First-principles data

Calculations on CrAu8Ga2 [C2/m] with r²SCAN yield a volume of 17.4 Å³ per atom. With r²SCAN, we obtain for BaMnGa₂Ge [P4/mmm, No. 123] an elastic constant (C11) of 156 GPa, an elastic constant (C12) of 5.6 GPa, an elastic constant (C13) of 0.5 GPa, an elastic constant (C33) of 154 GPa, an elastic constant (C44) of 22.2 GPa and an elastic constant (C66) of 26.5 GPa. With DD-r2SCANH, we obtain for Zn₂SnGeN₄ [Pmn2₁, No. 31] (ε_biax = +2.25% in the (010) plane, all other strains zero) a calculated band gap of 1.61 eV. With r²SCAN, we obtain for Ni₅Ir₂Ga [Fmmm, No. 69] a states at the Fermi level per eV per atom of its element (Ni 3d) of 1.04, a states at the Fermi level per eV per atom of its element (Ir 5d) of 1.17, a states at the Fermi level per eV per atom of its element (Ga 4s) of 0.049 and a states at the Fermi level per eV per atom of its element (Ga 4p) of 0.26. Calculations on amorphous Sn56Hf23Al21 oxide with r2SCAN+rVV10 (remark: a learned potential made the glass; this method failed its lab check; its conductivities tend to be low) yield a Allen-Feldman thermal conductivity at 300 K of 0.800 W/(m K) and a thermal diffusivity at 300 K of 0.325 mm²/s. Calculations on Ta₅W₄Ru [P4/mmm, No. 123] with r²SCAN yield a field gradient Vzz (Ru) of -6.52 ×10²¹ V/m², a field gradient's asymmetry (Ru) of 0.00, a quadrupole coupling size (Ru) of 72.5 MHz and a highest NQR line (Ru) of 21.8 MHz. Calculations on Al on Ge's site in ZnInGeAs3 [Cm] (in the growth that favours it most) with r2SCAN+rVV10 with HSE06 band edges yield a formation energy with Fermi level in mid gap of 0.04 eV. With r²SCAN, we obtain for Fe₅Pt₆Pd [Cmmm, No. 65] (ferromagnetic (100) sheets with alternating magnetization) a net moment of 0.00 μB per atom. With MACE-MPA-0 (machine-learned potential), we obtain for BaLaCuO₄ [I4mm, No. 107] a lowest optical phonon at the zone centre (negative if imaginary) of 85.13 cm⁻¹. Calculations on a Zn-on-Be antisite defect in BeZnSi₂As₄ [I-4, No. 82] (at the chemical potential limit most favorable to the defect) with r2SCAN with HSE06 band edges yield a formation energy with Fermi level at valence band top (charge 0) of 0.03 eV. Calculations on MoPO₄ [Cmcm, No. 63] with r2SCAN+U yield a rms displacement at 298 K (Mo, a) of 0.060 Å, a rms displacement at 298 K (Mo, b) of 0.063 Å, a rms displacement at 298 K (Mo, c) of 0.058 Å, a rms displacement at 298 K (P, a) of 0.057 Å, a rms displacement at 298 K (P, b) of 0.060 Å and a rms displacement at 298 K (P, c) of 0.067 Å. With HSE, we obtain for Co₃IrN [Pm-3m, No. 221] (remark: doubtful: it includes the strain energy of another functional's geometry) an energy of formation of 0.12 eV per atom.